First-principles data

Crystal, Symmetry, Method, Result
Na3LiSb2S6, C2/m, DFT-r2SCAN, nearest neighbours (Sb–S) 2.63 Å; nearest neighbours (Li–S) 2.68 Å; nearest neighbours (Na–S) 2.84 Å
PdIn3Sn, "C2/m, monoclinic", DFT-r2SCAN, nearest neighbours (Pd–Sn) 2.71 Å; nearest neighbours (Pd–In) 2.72 Å